When Zr3Bi in P6_3/mmc is calculated with PET-OMat-S (machine-learned potential), the lowest zone-centre optic mode frequency (negative when imaginary) is -85.48 cm-1. We ran DFT-PBEsol on La2RhAl4Ge2 in I4/mmm and found that its lowest zone-centre optic mode frequency (negative when imaginary) is 75.78 cm-1. We ran DFT-PBEsol on K2GeF6 in Fm-3m and found that its lowest zone-centre optic mode frequency (negative when imaginary) is 23.91 cm-1. We ran hybrid DFT (HSE06) on Heusler TiCu2Al ((001) plane strained biaxially by +1.6%, remaining dimensions unchanged) and found that its lowest zone-centre optic mode frequency (negative when imaginary) is 136.7 cm-1. When nickel stannate in R-3 is calculated with PET-OMat-S (machine-learned potential), the lowest zone-centre optic mode frequency (negative when imaginary) is 138.0 cm-1. We ran PET-OMAD-S+D3(BJ) (machine-learned potential) on AgIn3Sb2Te2 in P-4m2 (biaxially strained by +1% in the (001) plane) and found that its lowest zone-centre optic mode frequency (negative when imaginary) is 31.11 cm-1. We ran PET-MAD-S 1.6 (machine-learned potential) on SrPdAuAg in I-4m2 and found that its lowest zone-centre optic mode frequency (negative when imaginary) is 60.11 cm-1. When Au2ZnGe in Fm-3m is calculated with DFT-PBEsol, the lowest zone-centre optic mode frequency (negative when imaginary) is 66.85 cm-1. We ran r²SCAN+D3(BJ) on tetradymite-type Bi2Se2Te (biaxially strained by +1.5% in the (0001) plane) and found that its lowest zone-centre optic mode frequency (negative when imaginary) is 41.39 cm-1. When Y3AsBi2 in P-3m1 (using the Y3PBi2 cell parameters) is calculated with MACE-MPA-0 (machine-learned potential), the lowest zone-centre optic mode frequency (negative when imaginary) is 71.21 cm-1. We ran DFT (r2SCAN) on KAgMgS2 in P2/c and found that its lowest zone-centre optic mode frequency (negative when imaginary) is 40.99 cm-1, its average high-frequency dielectric constant is 4.011 and its n_avg (long-wavelength limit, mean over directions) is 2.003. We ran hybrid DFT (HSE06) on HfAu4 in I4/m (+1% axial strain in the [001] direction) and found that its lowest zone-centre optic mode frequency (negative when imaginary) is 76.40 cm-1.